When orthorhombic Y3Zn9Ga2 in Immm is calculated with r2SCAN, the atomic volume is 17.7 Å³/atom.
When P substituting for C in Ni6Zn2C in P4/mmm (1 in 4) is calculated with BEEF-vdW, the DOS within ~0.4 eV of E_F is 0.663 states/eV per atom.
When Ca2MgZn16 in R3m is calculated with r2SCAN, the elastic stiffness constant C11 is 141 GPa, the elastic stiffness constant C12 is 44.9 GPa, the elastic stiffness constant C13 is 41.4 GPa, the elastic stiffness constant C33 is 149 GPa, the elastic stiffness constant C44 is 38.8 GPa and the elastic stiffness constant C14 is -3.6 GPa.
We ran OFR2 on tetragonal Co2PtNi in P4/mmm (ε_biax = -2.4% in the (001) plane, all other strains zero) and found that its DOS within ~0.2 eV of E_F is 0.816 states/eV per atom, its mean magnitude of the group velocity on the Fermi surface is 3.878 10⁵ m/s, its electron spin polarization in an energy window around E_F is -54.68 % and its largest atomic spin magnetic moment is 1.781 Bohr magnetons.
We ran r2SCAN+rVV10 on a-Hf21.4Al8.4Ti3.5La1.8O65 (remark: a learned potential made the glass) and found that its density ρ is 7.515 g/cm^3, its E is 147.016 GPa, its average cation coordination is 5.952, its average bond distance is 2.060 Å and its ΔE_f is -3.580 eV/atom.
When rhombohedral SrMg4AgIn2 in R-3m is calculated with r2SCAN, the heat of formation is -0.20 eV/atom.
When hexagonal Ca3AuAl3Sn2 in P-62m is calculated with r2SCAN, the d_NN(Au–Al) is 2.79 Å, the d_NN(Al–Sn) is 2.91 Å and the d_NN(Ca–Au) is 3.02 Å.
When a (001)-oriented surface of stannite Cu2CdSnSe4 in I-42m (terminated by a half-occupied layer of Cu, with 2 Se beneath) is calculated with r2SCAN, the surface energy γ is 0.27 J/m^2.
When LiRhS2 in P-3m1 is calculated with TASK, the hole conductivity effective mass (directional harmonic mean) is 1.125 m₀.
When monoclinic CsAlH5As3O12 in Cc is calculated with r2SCAN, the bulk-to-shear modulus ratio is 1.71, the speed of longitudinal sound waves is 4.41 km/s, the transverse speed of sound is 2.53 km/s, the average elastic wave velocity v_m is 2.81 km/s, the Debye temperature T_D is 368 K and the minimal lattice thermal conductivity (k_min) is 1.0 W/(m K).
When monoclinic TlMnF4 in C2/c is calculated with r2SCAN+U, the principal EFG component V_zz at the Tl site is -4.14 ×10²¹ V/m², the EFG asymmetry parameter η at the Tl site is 0.99, the principal EFG component V_zz at the Mn site is -2.73 ×10²¹ V/m², the EFG asymmetry parameter η at the Mn site is 0.31, the modulus of the manganese nuclear quadrupole coupling e²Qq/h is 21.8 MHz and the highest pure quadrupole resonance frequency of manganese is 6.42 MHz.
When AuW on amorphous HfO2 is calculated with r2SCAN (remark: a learned potential made the glass), the Φ_m of the separated electrode is 4.58 eV and the unrelaxed work of separation is 0.936 J/m^2.